1. Ni4YP2 (211) surface [P42/mnm]: DFT (r2SCAN) r²SCAN adsorption energy E_ads of molecularly adsorbed NH3 -1.20 eV
2. C6H12N2O4 [P-1], pressurized to 1 GPa: HSE06+D3 computed direct gap Eg,dir 4.909 eV
3. TaRh3 [R-3m]: DFT (r2SCAN) mean interband ε″ (800–2500 nm) 40
4. PuCd2AgO6 [R3]: DFT (r2SCAN) computed energy band gap 0.85 eV
5. Fe2O3 (ferric oxide) [Pc]: r2SCAN+U elastic shear modulus 67 GPa, E-modulus 178 GPa [expt.: Fe2O3 (hematite, R-3c): Young's modulus 275 GPa; Fe2O3 (trigonal, R-3c): shear modulus 93 GPa (293 K, polycrystal average from single-crystal data)]
6. ordered Ag2Te0.5S2.5 (110) surface [I4/m], terminated by Ag over S, S, Ag and TeS: DFT (r2SCAN) surface formation energy 0.42 J m⁻²
7. RuP (ruthenium monophosphide) [Pnma]: DFT (r2SCAN) g(EF) 0.20 per eV per atom
8. LiMnOs3 [P-1]: DFT (r2SCAN) maximum local magnetic moment 3.77 μB, μ_0M_s 0.00 T, absolute value of the spin polarization at EF 0.00 %, magnetic energy difference ΔE = E_other − EFM (lowest-energy other order) -241 meV per magnetic atom